Computed values

Crystal  Space group  System  Functional  Lattice thermal conductivity along the a axis within a single 100 nm grain [W/mK]  Lattice thermal conductivity κ$_L$ of an individual 100 nm crystallite along the b axis [W/mK]  Lattice thermal conductivity along the c axis within a single 100 nm grain [W/mK]
InHf$_3$F$_{15}$  R-3c  for T = 300 K  r2SCAN  2.3  2.3  2.9
SrTiTeO$_6$  P312  for T = 600 K  r2SCAN  2.9  2.9  1.6
Ba$_2$MgSbAs  Cmc2$_1$  for T = 300 K  r²SCAN+rVV10  1.2  0.61  1.1
Na$_3$Mn$_2$SbO$_6$  C2/m  for T = 300 K  r²SCAN+U  4.4  4.1  3.1